PaAl2Ge [P4/mmm] by r2SCAN => volume of the conventional unit cell 77.88 Å³, number of formula units Z 1, volume per atom 19.47 Å³
wurtzite GaN [P63mc] by HSE06 => unit cell volume (Z = 2) 45.50 Å³
MgAl5 [C2/m] by PBE => volume of the conventional unit cell 209.1 Å³, number of formula units Z 2
Cd3ZnS4 [R3m] by PBEsol => volume of the unit cell (hexagonal axes) 558.7 Å³, number of formula units Z 3
In2AsSb [P-4m2] by PET-OMat-S (machine-learned potential) => unit cell volume 132.1 Å³, number of formula units Z 1, volume per atom 33.04 Å³
W4GeSi7 [Pmm2] by PBEsol => unit cell volume 162.6 Å³, number of atoms in the cell 12
AuCu2Li [I-4m2] by PET-MAD-S 1.6 (machine-learned potential) => unit cell volume (Z = 2) 105.5 Å³, volume per atom 13.18 Å³
InAlO3 [C2/m] by MACE-MPA-0+D3(BJ) (machine-learned potential) => volume of the conventional unit cell (20 atoms) 233.5 Å³
FePt3B2 [Fmm2] by HISS => cell volume V (24 atoms) 283.0 Å³
In2PbF4 [I4/mmm] by r2SCAN+rVV10 => cell volume V (Z = 2) 257.9 Å³
ZnIn2GeN4 [I-42m] by PBEsol => volume of the unit cell (Z = 2) 212.3 Å³
SrCaTl14 [P-6m2] by r2SCAN => volume of the unit cell 477.8 Å³, number of atoms in the cell 16, volume per atom 29.86 Å³
K2VO(O2)2F [Pnma] by r2SCAN => unit cell volume (36 atoms) 563.0 Å³, volume per atom 15.64 Å³
Ba2NiCrO6 [P4/mmm] by CHGNet 0.3.0 (machine-learned potential) (remark: doubtful: it relaxed to a cell whose proportions differ from the given one's by over 8%) => unit-cell volume 131.2 Å³, number of formula units Z 1
Th2Ni3 [Cmcm] by r2SCAN => unit cell volume (20 atoms) 389.4 Å³
InAl2F9 [P4/mmm] by LDA => unit cell volume 164.1 Å³, number of atoms in the cell 12
TaTiN2 [Pmn21] by r2SCAN => cell volume 100.8 Å³, number of atoms in the cell 8
CsGdHgSe3 [Cmcm] by optB86b-vdW => conventional cell volume (Z = 4) 749.5 Å³
AuAlSnSe4 [P1] by PBEsol => unit cell volume 532.7 Å³, number of atoms in the cell 21
GeSi2 [Imm2] by PBEsol => unit cell volume (Z = 4) 251.8 Å³
Pb5Ge2Si5 [P3m1] by MACE-MPA-0 (machine-learned potential) => conventional cell volume (Z = 1) 333.4 Å³
Ba2Pt4CuGa3 [P-4m2] by r2SCAN => volume of the conventional unit cell (Z = 1) 206.0 Å³
Mg2GeSiN4 [I-4] by MACE-MPA-0 (machine-learned potential) => unit-cell volume 183.4 Å³, number of atoms in the cell 16
YCoGa5 [P4/mmm] by r2SCAN => unit cell volume 118.5 Å³, number of formula units Z 1
Pb4S2SeTe [C2/m] by r2SCAN => cell volume (16 atoms) 468.2 Å³
Ba2CuHg [Fm-3m] by r2SCAN => conventional cell volume 536.5 Å³, number of formula units Z 4
marcasite-type FeP2 [Pnnm] by PBE => cell volume (Z = 2) 76.79 Å³
Ge5S2SeTe2 [I4mm] by PBEsol => cell volume V 460.0 Å³, number of atoms in the cell 20
Ta2Te [P4/nmm] by r2SCAN => conventional cell volume (6 atoms) 133.2 Å³, volume per atom 22.20 Å³
SrZn2Bi2 [C2/m] by PBEsol => cell volume V (Z = 2) 284.4 Å³, volume per atom 28.44 Å³
MnCdSb [P4/nmm] by r2SCAN => cell volume 132.6 Å³, number of formula units Z 2
Mn4Rh4Co3IrSi4 [P-43m] by PET-OMat-S (machine-learned potential) => unit-cell volume (16 atoms) 202.8 Å³, volume per atom 12.67 Å³